First-principles data

tin replacing silicon at the interface between MoSi₂(001) and Si(110) (0.8×10¹⁴ per cm²) was studied in r2SCAN (remark: the contact is strongly strained; an idealized interface; this method failed its lab check), where its segregation energy (from the interior of Si) equals -0.59 eV and its segregation energy (from the interior of MoSi2) equals -1.82 eV.

the chlorine interstitial at the interface between In₀.₅Al₀.₅As and the In₀.₅Ga₀.₅As(001) substrate (1.44×10¹⁴ per cm²) was studied in HSE06, where its segregation energy (from the interior of In0.5Ga0.5As) equals -0.20 eV, its segregation energy (from the interior of In0.5Al0.5As) equals -0.05 eV, its partition energy (inside In0.5Al0.5As less inside In0.5Ga0.5As) equals -0.15 eV and its shift of the band offsets (In0.5Al0.5As less In0.5Ga0.5As) equals -0.04 eV.

Ni in place of Ti at the interface of C49-TiSi2(131) on Si(111) (1.3×10¹⁴ per cm²) was studied in r2SCAN (remark: another sort of site lies lower; a nearly equal site gives another shift; an idealized interface; this method failed its lab check), where its segregation energy (from the interior of C49-TiSi2) equals -1.31 eV and its shift of the electron barrier (doped less clean) equals 0.00 eV.

Within HSE06, substitutional B at the Al(001)/Si(001) interface, on the Si site (1.69×10¹⁴ per cm²) (remark: the contact is strongly strained; a lone dopant may differ; an idealized interface; the same calculation in r2SCAN failed its lab check) is found to have a segregation energy (from the interior of Si) of -0.75 eV.

Within r2SCAN, H as an interstitial at the interface of Ti5Si3(10-11) on Si(001) (1.69×10¹⁴ per cm²) (remark: the contact is strongly strained; an idealized interface; this method failed its lab check) is found to have a segregation energy (from the interior of Si) of -2.37 eV, a segregation energy (from the interior of Ti5Si3) of -0.04 eV and a partition energy (inside Ti5Si3 less inside Si) of -2.33 eV.

Within HSE06, the Sb-on-As or Sb-on-P substitutional defect at the interface of In₀.₅Ga₀.₅As on (001) InP (1.43×10¹⁴ per cm²) is found to have a segregation energy (from the interior of InP) of -0.06 eV, a segregation energy (from the interior of In0.5Ga0.5As) of 0.04 eV, a partition energy (inside In0.5Ga0.5As less inside InP) of -0.10 eV and a shift of the band offsets (In0.5Ga0.5As less InP) of 0.01 eV.

Within HSE06, Pt in place of Co at the interface of CoSi2(111) on Si(111), type A (1.95×10¹⁴ per cm²) (remark: another sort of site lies lower; the contact is strongly strained; an idealized interface; the same calculation in r2SCAN failed its lab check) is found to have a segregation energy (from the interior of CoSi2) of 0.54 eV.

NiGe(001)/Ge(001) interface with In substituted for Ge (1.03×10¹⁴ per cm²) was studied in r2SCAN (remark: the contact is strongly strained; an idealized interface; this method failed its lab check), where its segregation energy (from the interior of Ge) equals -0.95 eV, its segregation energy (from the interior of NiGe) equals -0.54 eV and its partition energy (inside NiGe less inside Ge) equals -0.40 eV.

interstitial Ni at the SiO₂/Si(001) interface, graded model (1.69×10¹⁴ per cm²) was studied in HSE06 (remark: an idealized interface; this method failed its lab check), where its segregation energy (from the interior of Si) equals -0.18 eV and its potential step from the dopant (rise of SiO2's bands against Si's) equals 0.00 eV.